First-principles data

r2SCAN predicts that Cr4Zn2CAs (P-3m1) (remark: doubtful) has a unit cell volume of 109.3 Å³ and a number of atoms in the cell of 8.
PBEsol predicts that intermetallic Mn2FeCo (Immm) has a unit cell volume (8 atoms) of 85.80 Å³ and a volume per atom of 10.72 Å³.
HSEsol gives Cu6Si (copper silicide) (R-3m) a unit cell volume (hexagonal axes) of 243.0 Å³ and a number of formula units Z of 3.
PET-OMAD-S+D3(BJ) (machine-learned potential) predicts that silver tetrathioarsenate (Ag3AsS4) (Pmn21) has a unit cell volume of 327.5 Å³ and a number of atoms in the cell of 16.